Computed values

Calculations on PtN2O7 (space group P-1) with r2SCAN+rVV10 yield a unit cell volume of 1014 Å³ and a number of atoms in the cell of 80. Calculations on MgCd4Te5 (space group Imm2) with DFT (PBE) yield a unit cell volume of 720.1 Å³ and a number of formula units Z of 2. Calculations on TaTi3Mo4 (space group Pmmm) with hybrid DFT (HSE06) yield a unit cell volume (Z = 1) of 126.5 Å³. With DFT (r2SCAN), we obtain for CsCl-type NiSi a unit cell volume of 21.94 Å³ and a number of formula units Z of 1. With DFT (LDA), we obtain for U2OsC2 (space group I4/mmm) a unit cell volume (Z = 2) of 141.5 Å³ and a volume per atom of 14.15 Å³. Calculations on CsCrS2 (space group R-3m) with DFT (PBE) yield a unit cell volume (hexagonal axes, 12 atoms) of 279.7 Å³. Calculations on Be2Si2AsP3 (space group C2) with PET-OMat-S (machine-learned potential) yield a unit cell volume (16 atoms) of 279.1 Å³. With DFT (PBEsol), we obtain for Ti4ZrV3C4 (space group R3m) a unit cell volume (hexagonal axes, Z = 3) of 451.4 Å³ and a volume per atom of 12.54 Å³. With PBEsol+D3, we obtain for Cd3SeTe2 (space group I-4m2) a unit cell volume (12 atoms) of 370.3 Å³ and a volume per atom of 30.86 Å³. Calculations on NdTiO2N (space group P212121) with HSE06+D3 yield a unit cell volume of 232.8 Å³ and a number of atoms in the cell of 20. With MACE-MPA-0 (machine-learned potential), we obtain for TiTaNb2N4 (space group R-3m) a unit cell volume (hexagonal axes, Z = 3) of 255.2 Å³. With DFT (r2SCAN), we obtain for Mg4HfSn4GeF30 (space group P1) a unit cell volume (Z = 1) of 562.0 Å³ and a volume per atom of 14.05 Å³. With PET-MAD-S 1.6 (machine-learned potential), we obtain for AlB2-type HfB2 (space group P6/mmm) a unit cell volume of 29.33 Å³ and a number of formula units Z of 1. Calculations on La3EuSb2Te3 (space group P63/mcm) with DFT (PBE) yield a unit cell volume (18 atoms) of 554.6 Å³. Calculations on Ta2HfSi6 (space group C222) with PET-OMAD-S (machine-learned potential) yield a unit cell volume of 265.8 Å³ and a number of atoms in the cell of 18. With hybrid DFT (HSE06), we obtain for MgMo4AlC2 (space group P-6m2) a unit cell volume (8 atoms) of 108.6 Å³. Calculations on NaBi3O4I2 (space group Amm2) with hybrid DFT (HSE06) yield a unit cell volume (Z = 2) of 430.8 Å³. Calculations on PbSi2C3 (space group P3m1) with PET-OMat-S (machine-learned potential) yield a unit cell volume (6 atoms) of 77.94 Å³ and a volume per atom of 12.99 Å³. Calculations on SrLiAl (space group P63/mmc) with DFT (PBEsol) yield a unit cell volume of 331.7 Å³ and a number of formula units Z of 4. Calculations on KO3Br (space group R3m) with r2SCAN+D3(BJ)-ATM yield a unit cell volume (hexagonal axes) of 248.0 Å³ and a number of atoms in the cell of 15. With PET-OMat-S (machine-learned potential), we obtain for Zr4Ru3PtGe4 (space group Pm) a unit cell volume of 205.3 Å³ and a number of formula units Z of 1. Calculations on Rb3V2Cl7 (space group Cmmm) with r2SCAN+rVV10 yield a unit cell volume (Z = 2) of 643.9 Å³ and a volume per atom of 26.83 Å³. Calculations on Ba2ZnTeO6 (space group Fm-3m) with PET-OMAD-S (machine-learned potential) yield a unit cell volume of 547.4 Å³ and a number of atoms in the cell of 40. Calculations on Ag2Re4O13 (space group P2/m) with DFT (PBEsol) yield a unit cell volume of 251.9 Å³ and a number of atoms in the cell of 19.